Computed values

compound; symmetry; method; result
intermetallic WRh2Pt; Ama2; r2SCAN; "principal EFG component V_zz at the W site -7.81 ×10²¹ V/m²; W quadrupolar asymmetry parameter η_Q 0.41"
YZn11Ge (yttrium zinc germanide); C2/m; r2SCAN; "principal EFG component V_zz at the Y site 2.96 ×10²¹ V/m²; Y quadrupolar asymmetry parameter η_Q 0.30; principal EFG component V_zz at the Ge site -3.29 ×10²¹ V/m²; Ge quadrupolar asymmetry parameter η_Q 0.58; unsigned quadrupole coupling constant (QCC) of Ge 15.6 MHz; max. NQR freq. (Ge) 2.52 MHz"
intermetallic WIr8; I4/mmm; r2SCAN; "principal EFG component V_zz at the W site -2.54 ×10²¹ V/m²; W quadrupolar asymmetry parameter η_Q 0.00"
CsPuBr2Cl6; P-1; r2SCAN+U; "principal EFG component V_zz at the Cs site 2.97 ×10²¹ V/m²; Cs quadrupolar asymmetry parameter η_Q 0.87; unsigned quadrupole coupling constant (QCC) of Cs 0.246 MHz; max. NQR freq. (Cs) 0.048 MHz; principal EFG component V_zz at the Br site 104 ×10²¹ V/m²; Br quadrupolar asymmetry parameter η_Q 0.09"
SrLaAuTe3; Pnma; r2SCAN+rVV10; "principal EFG component V_zz at the Sr site -1.99 ×10²¹ V/m²; Sr quadrupolar asymmetry parameter η_Q 0.65; unsigned quadrupole coupling constant (QCC) of Sr 14.6 MHz; max. NQR freq. (Sr) 2.35 MHz; La quadrupolar asymmetry parameter η_Q 1"
CaOsF6 (calcium osmium fluoride); R-3; r2SCAN; "principal EFG component V_zz at the Ca site -1.26 ×10²¹ V/m²; Ca quadrupolar asymmetry parameter η_Q 0.18; unsigned quadrupole coupling constant (QCC) of Ca 1.24 MHz; max. NQR freq. (Ca) 0.265 MHz; principal EFG component V_zz at the F site 14.2 ×10²¹ V/m²; F quadrupolar asymmetry parameter η_Q 0.28"
Pd5As (palladium arsenide); C2/m; r2SCAN; "principal EFG component V_zz at the As site 3.03 ×10²¹ V/m²; As quadrupolar asymmetry parameter η_Q 0.65; unsigned quadrupole coupling constant (QCC) of As 22.8 MHz; max. NQR freq. (As) 12.2 MHz"
ScTiCu4ZnAl; P4/mmm; r2SCAN; "principal EFG component V_zz at the Zn site 1.38 ×10²¹ V/m²; Zn quadrupolar asymmetry parameter η_Q 0.00; unsigned quadrupole coupling constant (QCC) of Zn 4.06 MHz; max. NQR freq. (Zn) 1.22 MHz; principal EFG component V_zz at the Al site -0.39 ×10²¹ V/m²; Al quadrupolar asymmetry parameter η_Q 0.00"
Y2RuIrGe2; Pmc21; r2SCAN; "principal EFG component V_zz at the Ru site 6.27 ×10²¹ V/m²; Ru quadrupolar asymmetry parameter η_Q 0.57; unsigned quadrupole coupling constant (QCC) of Ru 69.8 MHz; max. NQR freq. (Ru) 19.8 MHz"
Rb4U3SnS12 (rubidium uranium tin sulfide); Im-3m; r2SCAN+rVV10; "principal EFG component V_zz at the Rb site 0.39 ×10²¹ V/m²; Rb quadrupolar asymmetry parameter η_Q 0.00; unsigned quadrupole coupling constant (QCC) of Rb 1.25 MHz; max. NQR freq. (Rb) 0.625 MHz; principal EFG component V_zz at the Sn site 0.00 ×10²¹ V/m²"
LiTlZrF6; P-31c; r2SCAN; "principal EFG component V_zz at the Li site -0.063 ×10²¹ V/m²; Li quadrupolar asymmetry parameter η_Q 0.00; unsigned quadrupole coupling constant (QCC) of Li 0.061 MHz; max. NQR freq. (Li) 0.031 MHz; principal EFG component V_zz at the Tl site -5.20 ×10²¹ V/m²; Tl quadrupolar asymmetry parameter η_Q 0.00"
YIr3B (yttrium iridium boride); Pm-3m; r2SCAN; "principal EFG component V_zz at the Y site 0.00 ×10²¹ V/m²; principal EFG component V_zz at the B site 0.00 ×10²¹ V/m²"
intermetallic MgNi2Ga; P4/mmm; r2SCAN; "principal EFG component V_zz at the Mg site 0.25 ×10²¹ V/m²; Mg quadrupolar asymmetry parameter η_Q 0.00; unsigned quadrupole coupling constant (QCC) of Mg 1.22 MHz; max. NQR freq. (Mg) 0.365 MHz; principal EFG component V_zz at the Ni site -0.88 ×10²¹ V/m²; Ni quadrupolar asymmetry parameter η_Q 0.00"
Mn2VSe3; P21/m; r2SCAN+rVV10; "principal EFG component V_zz at the V site 2.08 ×10²¹ V/m²; V quadrupolar asymmetry parameter η_Q 0.14; unsigned quadrupole coupling constant (QCC) of V 2.62 MHz; max. NQR freq. (V) 0.560 MHz"
MgTaF6; P-1; r2SCAN; "principal EFG component V_zz at the Mg site -0.128 ×10²¹ V/m²; Mg quadrupolar asymmetry parameter η_Q 0.97; unsigned quadrupole coupling constant (QCC) of Mg 0.617 MHz; max. NQR freq. (Mg) 0.164 MHz; principal EFG component V_zz at the Ta site -13.9 ×10²¹ V/m²; Ta quadrupolar asymmetry parameter η_Q 0.22"
Ir2ZnIn2; C2/c; r2SCAN; "principal EFG component V_zz at the Zn site -11.3 ×10²¹ V/m²; Zn quadrupolar asymmetry parameter η_Q 0.29; unsigned quadrupole coupling constant (QCC) of Zn 33.2 MHz; max. NQR freq. (Zn) 9.80 MHz; principal EFG component V_zz at the In site 14.8 ×10²¹ V/m²; In quadrupolar asymmetry parameter η_Q 0.51"
Sc2MnPdC (scandium manganese palladium carbide); P4/mmm; r2SCAN; "principal EFG component V_zz at the C site -0.59 ×10²¹ V/m²; C quadrupolar asymmetry parameter η_Q 0.23"
BaNbF7 (barium niobium fluoride); Pa-3; r2SCAN; "principal EFG component V_zz at the Nb site -5.52 ×10²¹ V/m²; Nb quadrupolar asymmetry parameter η_Q 0.00; unsigned quadrupole coupling constant (QCC) of Nb 42.7 MHz; max. NQR freq. (Nb) 7.12 MHz"
intermetallic CaRuCu; Imma; r2SCAN; "principal EFG component V_zz at the Ca site -1.70 ×10²¹ V/m²; Ca quadrupolar asymmetry parameter η_Q 0.27; unsigned quadrupole coupling constant (QCC) of Ca 1.68 MHz; max. NQR freq. (Ca) 0.357 MHz; principal EFG component V_zz at the Ru site 16.1 ×10²¹ V/m²; Ru quadrupolar asymmetry parameter η_Q 0.07"
AcAsO4; P2_1/c; r2SCAN; "principal EFG component V_zz at the Ac site 24.7 ×10²¹ V/m²; Ac quadrupolar asymmetry parameter η_Q 0.47; principal EFG component V_zz at the As site -3.27 ×10²¹ V/m²; As quadrupolar asymmetry parameter η_Q 0.53; unsigned quadrupole coupling constant (QCC) of As 24.6 MHz; max. NQR freq. (As) 12.9 MHz"
Rb2AgCuCl4 (rubidium silver copper chloride); Fddd; r2SCAN+rVV10; "principal EFG component V_zz at the Cu site 1.85 ×10²¹ V/m²; Cu quadrupolar asymmetry parameter η_Q 0.34; unsigned quadrupole coupling constant (QCC) of Cu 9.86 MHz; max. NQR freq. (Cu) 5.02 MHz; principal EFG component V_zz at the Cl site 6.99 ×10²¹ V/m²; Cl quadrupolar asymmetry parameter η_Q 0.89"
CaBi2O5 (calcium bismuth oxide); P2_1/c; r2SCAN; "principal EFG component V_zz at the Ca site 2.60 ×10²¹ V/m²; Ca quadrupolar asymmetry parameter η_Q 0.82; unsigned quadrupole coupling constant (QCC) of Ca 2.56 MHz; max. NQR freq. (Ca) 0.509 MHz"
Pt3Al; Pm-3m; r2SCAN; principal EFG component V_zz at the Al site 0.00 ×10²¹ V/m²
CsRuCl6 (cesium ruthenium chloride); R-3m; r2SCAN+rVV10; "principal EFG component V_zz at the Cs site -2.43 ×10²¹ V/m²; Cs quadrupolar asymmetry parameter η_Q 0.00; unsigned quadrupole coupling constant (QCC) of Cs 0.201 MHz; max. NQR freq. (Cs) 0.043 MHz; principal EFG component V_zz at the Ru site 0.85 ×10²¹ V/m²; Ru quadrupolar asymmetry parameter η_Q 0.00"